Calculations on tetragonal Ca1 O4 Ru1 in I41/a with SevenNet-0 (machine-learned potential) yield a cell volume of 322.6 Å³ and a number of atoms in the cell of 24.